Calculated properties

compound	symmetry	functional	remark	result
orthorhombic Co2TaSe2	Pnma	r2SCAN+rVV10	the magnetic order is undecided	site magnetic moment (max.) 1.04 Bohr magnetons; magnetization 0.00 T; absolute spin polarisation at the Fermi level 0.00 %; magnetic energy difference ΔE = E_other − E_FM (lowest-energy other order) -13 meV per magnetic atom
Y7Cu16ZnO32	P1	hybrid DFT (HSE06)	the magnetic order is undecided	site magnetic moment (max.) 0.71 Bohr magnetons; magnetization 0.14 T; magnetic energy difference ΔE = E_other − E_FM (lowest-energy other order) -1 meV per magnetic atom
CrRhO3	R-3	hybrid DFT (HSE06)	-	site magnetic moment (max.) 2.43 Bohr magnetons; magnetization 0.00 T; magnetic energy difference ΔE = E_other − E_FM (lowest-energy other order) -22 meV per magnetic atom
tetragonal MnIrAl	I4/mmm	DFT (r2SCAN)	-	site magnetic moment (max.) 3.78 Bohr magnetons; magnetization 0.00 T; absolute spin polarisation at the Fermi level 0.00 %; magnetic energy difference ΔE = E_other − E_FM (lowest-energy other order) -199.5 meV per magnetic atom
orthorhombic VCoAlB6	Pbam	DFT (r2SCAN)	-	site magnetic moment (max.) 1.08 Bohr magnetons; magnetization 0.00 T; absolute spin polarisation at the Fermi level 0.00 %; magnetic energy difference ΔE = E_other − E_FM (lowest-energy other order) -14 meV per magnetic atom
orthorhombic La2CuFeO6	Pmn21	r2SCAN+U	-	site magnetic moment (max.) 3.77 Bohr magnetons; magnetization 0.00 T
Co3N	P6322	DFT (r2SCAN)	-	site magnetic moment (max.) 1.35 Bohr magnetons; magnetization 0.00 T; absolute spin polarisation at the Fermi level 0.00 %; magnetic energy difference ΔE = E_other − E_FM (lowest-energy other order) -21 meV per magnetic atom
hexagonal TiB3O6	P63/m	DFT (r2SCAN)	-	site magnetic moment (max.) 0.43 Bohr magnetons; magnetization 0.00 T; magnetic energy difference ΔE = E_other − E_FM (lowest-energy other order) -26 meV per magnetic atom
orthorhombic CaNi4O6	Cmcm	DFT (r2SCAN)	-	site magnetic moment (max.) 1.57 Bohr magnetons; magnetization 0.00 T; absolute spin polarisation at the Fermi level 0.00 %; magnetic energy difference ΔE = E_other − E_FM (lowest-energy other order) -28 meV per magnetic atom
LiMn2H4	Fd-3m	DFT (r2SCAN)	-	site magnetic moment (max.) 2.22 Bohr magnetons; magnetization 1.14 T; absolute spin polarisation at the Fermi level 5 %; magnetic energy difference ΔE = E_other − E_FM (lowest-energy other order) 29 meV per magnetic atom
tetragonal SrBiMnFeO5	P4/nmm	DFT (r2SCAN)	-	site magnetic moment (max.) 3.63 Bohr magnetons; magnetization 0.00 T; magnetic energy difference ΔE = E_other − E_FM (lowest-energy other order) -308.6 meV per magnetic atom
triclinic Ag2Cu2O2(SeO3)	P-1	r2SCAN+rVV10	-	site magnetic moment (max.) 0.58 Bohr magnetons; magnetization 0.00 T; magnetic energy difference ΔE = E_other − E_FM (lowest-energy other order) -47 meV per magnetic atom
rhombohedral Mn2Pd3CuIn2	R3m	DFT (r2SCAN)	-	site magnetic moment (max.) 4.17 Bohr magnetons; magnetization 0.81 T; absolute spin polarisation at the Fermi level 6 %; magnetic energy difference ΔE = E_other − E_FM (lowest-energy other order) 16 meV per magnetic atom
orthorhombic Fe3Pt13	Amm2	DFT (r2SCAN)	-	site magnetic moment (max.) 3.49 Bohr magnetons; magnetization 0.74 T; absolute spin polarisation at the Fermi level 31 %; magnetic energy difference ΔE = E_other − E_FM (lowest-energy other order) 21 meV per magnetic atom
trigonal FeHfI6	P-31c	r2SCAN+rVV10	the magnetic order is undecided	site magnetic moment (max.) 3.53 Bohr magnetons; magnetization 0.00 T
monoclinic KNiMoO4F	C2/c	DFT (r2SCAN)	-	site magnetic moment (max.) 1.65 Bohr magnetons; magnetization 0.00 T; magnetic energy difference ΔE = E_other − E_FM (lowest-energy other order) -45 meV per magnetic atom